Calculations on SnGe$_{5}$Si$_{2}$ (R3m) with HSE12 yield a computed band gap of 0.80 eV.
Calculations on CrHfVO6 (P42nm) with HSE06 hybrid DFT yield a sizes of the largest moments within atomic spheres (Cr) of 2.40 μB and a sizes of the largest moments within atomic spheres (V) of 0.11 μB.
Calculations on Ba3Sc2O5I2 (I4/mmm) with r2SCAN+rVV10 yield a volume of 21.1 Å³ per atom.
Calculations on BaRh$_{2}$O$_{4}$ (Pmmn) with r2SCAN shifted to the HSE06 gap yield an onset of direct absorption at 1 per μm of 3.40 eV, a computed onset above band gap of 0.19 eV, an onset of direct absorption at 10 per μm of 3.65 eV, a direct absorption at 589 nm of 0.00 per μm and an efficiency of an ideal solar cell 0.5 μm thick by direct absorption of 1.7 %.
With r2SCAN meta-GGA, we obtain for Pb3Cd2S3F4 (C2) a formation energy of -1.63 eV per atom.
With r2SCAN meta-GGA, we obtain for a V$_{4}$Si$_{2}$C(100) slab (Pbam) (V-terminated, with V and Si beneath) an outer atoms move out from slab middle (V) of -0.04 Å.
Calculations on Mg3In2F8 (C2/m) with r2SCAN+rVV10 yield a vibrational free energy (50 K) of 50 meV/atom, a vibrational free energy (100 K) of 47 meV/atom, a vibrational free energy (200 K) of 33 meV/atom, a vibrational free energy (298 K) of 11 meV/atom, a vibrational free energy (600 K) of -97 meV/atom and a vibrational free energy (1000 K) of -298 meV/atom.
Calculations on CuZrF$_{6}$·4H$_{2}$O (P2$_{1}$/c) with r2SCAN+rVV10 yield a rms displacement along one axis at 0 K (Cu) of 0.048 Å, a rms displacement along one axis at 0 K (Zr) of 0.041 Å, a rms displacement along one axis at 0 K (O) of 0.073 Å, a rms displacement along one axis at 0 K (H) of 0.144 Å and a rms displacement along one axis at 0 K (F) of 0.076 Å.
With r2SCAN+rVV10 with HSE06 band edges, we obtain for a S-on-Cd antisite in cadmium sulfide (P6$_{3}$mc) (on the 2b lattice site, (x, y, z) = (1/3, 2/3, 0.17)) a zero phonon line (electron capture at charge +1) of 1.39 eV, a relaxation energy (electron capture at charge +1) of 0.56 eV, a mean phonon energy (electron capture at charge +1) of 22 meV, a lower bound on the Huang Rhys factor (electron capture at charge +1) of 25.8, a classical barrier to nonradiative capture (electron capture at charge +1) of 0.31 eV and an emission peak if radiative (electron capture at charge +1) of 0.84 eV.
With r2SCAN meta-GGA, we obtain for Mg$_{8}$RhIr$_{2}$ (Immm) a permittivity at 633 nm (ε1) of -6.4 and a permittivity at 633 nm (ε2) of 20.
Calculations on Ag$_{16}$Cu$_{8}$RuO$_{4}$(PO$_{4}$)$_{7}$ (P1) with r2SCAN meta-GGA (remark: the magnetic order is undecided) yield a net magnetic moment of 0.02 μB per atom.
Calculations on a neutral Cu vacancy in orthorhombic copper germanium selenide (Cu-rich regime) with r2SCAN meta-GGA yield a unrelaxed formation energy of 0.44 eV and a change of net moment of 0.0 μB.
Calculations on Li$_{2}$SrPbSb$_{2}$ (P$\bar{3}$m1) with r2SCAN+rVV10 yield a quadrupole coupling size (Sb) of 28.7 MHz and a highest NQR line (Sb) of 8.60 MHz.
Calculations on NiSi$_{2}$Sb (P2$_{1}$/m) with r2SCAN+rVV10 yield a formation energy of -0.23 eV per atom.
With r2SCAN+U+rVV10, we obtain for C$_{8}$H$_{16}$CoO$_{12}$ (P$\bar{1}$) a mean Bader charge (Co) of 1.48 e, a mean Bader charge (H) of 0.57 e, a mean Bader charge (C) of 0.56 e and a mean Bader charge (O) of -1.26 e.
With r2SCAN+D3(BJ), we obtain for Na$_{3}$AgO$_{2}$ (Ibam) a computed smallest direct gap of 1.699 eV.